Simulation summary

MgLuAu$_2$Zn$_2$ in P$\bar{3}$m1 by r²SCAN → density 10.96 g/cm³, mean distance to the nearest neighbour 2.717 Å, lattice constant a 4.457 Å, lattice constant c 6.379 Å, mean distance from the Lu site to its 14 nearest neighbours 3.112 Å
beta-lithium metatitanate in C2/c, (13$\bar{3}$) slab, terminated by Li$_2$TiO$_3$ over Li$_2$TiO$_3$ by r²SCAN → filled surface states above valence top 0.22 eV, tensile surface stress averaged over directions 1.7 N/m
Ba$_4$In$_2$Te$_2$Se$_5$ in P4/mbm, (201) slab by r2SCAN+rVV10 → surface energy 0.6 J/m²
ThH₂S in Pmmn, #59 by r²SCAN → electron density of states mass 1.0 m_e, effective density of conduction states at 300 K 2.7e+19 per cm³, distance to the next conduction band 0.20 eV, hole mass 0.64 m_e, hole density of states mass 1.2 m_e, effective density of valence states at 300 K 3.5e+19 per cm³
Li$_2$C$_6$H$_4$O$_8$S$_2$·2H$_2$O in P$\bar{1}$ by r2SCAN+rVV10 → mean on site force constant (Li) 58 N/m, mean on site force constant (H) 251 N/m, mean on site force constant (C) 763 N/m, mean on site force constant (O) 444 N/m, mean on site force constant (S) 1186 N/m
La$_2$Ru in Pnma by r²SCAN → shear modulus 18 GPa, Young's modulus 46.9 GPa
Ba$_6$IrPt$_2$Au in R3 by r²SCAN → elastic constant (C15) -1.4 GPa
Zr$_6$AlO in R$\bar{3}$ by PBEsol → density of states within about 0.4 eV of the Fermi level 0.940 states/eV per atom
Sr$_4$CoFeO$_8$ in Cmmm by r2SCAN+U → field gradient Vzz (Co) 10.6 ×10²¹ V/m², field gradient's asymmetry (Co) 0.00, quadrupole coupling size (Co) 108 MHz, highest NQR line (Co) 23.1 MHz, field gradient Vzz (Fe) 1.32 ×10²¹ V/m², field gradient's asymmetry (Fe) 0.02
Ba$_4$SrMg in P4/mmm by r²SCAN → plasma frequency 2.06 eV, rms Fermi velocity 3.05 ×10⁵ m/s, resistivity times mean free path 40.2 ×10⁻¹⁶ Ω m², lowest plasma frequency 1.47 eV, highest plasma frequency 2.29 eV, resistivity times mean free path along best axis 32.6 ×10⁻¹⁶ Ω m²
MgIrPtB in Amm2 by r²SCAN → unscreened plasma energy of free electrons 5.22 eV, least unscreened plasma energy over polarisations 3.84 eV, lowest plasmon 16.60 eV, sunlight absorbed by an opaque piece 45 %, daylight through a 10 nm film 27 %, width of hyperbolic range 0.00 eV
Nb$_3$Sb$_2$Te$_5$ in I$\bar{4}$3m, H$_\text{i}$ center by r2SCAN with HSE06 band edges → transition level above valence band (+1/0) 1.10 eV, transition level below conduction band (+1/0) 0.15 eV